DFT results

| compound | symmetry | theory | result |
|---|---|---|---|
| AuPt | P4/mmm, #123 | EAM (force field) | unit cell volume (Z = 1) 34.10 Å³; volume per atom 17.05 Å³ |
| ZnV₂Ti₂ | I4/mmm, #139 | DFT (r2SCAN) | unit cell volume 151.1 Å³; number of formula units Z 2; volume per atom 15.11 Å³ |
| W₃Ag₃O₁₀ | P2/m, #10 | DFT (PBEsol) | unit cell volume 215.0 Å³; number of formula units Z 1 |
| SrFe3Cr9O19 | P63/mmc | r2SCAN+U | unit cell volume (64 atoms) 669.4 Å³ |
| Pt | - | DFT (PBE) | unit cell volume 62.46 Å³; number of atoms in the cell 4 |
| InGeP | P3m1 | PET-OMat-S (machine-learned potential) | unit cell volume (Z = 2) 154.2 Å³ |
| Hf₂PbCs₂O₆ | R3, #146 | DFT (r2SCAN) | unit cell volume (hexagonal axes) 642.8 Å³; number of formula units Z 3 |
| Li14Mg4Cd2ZnSi7Te28 | Cm | DFT (r2SCAN) | unit cell volume (112 atoms) 3414 Å³ |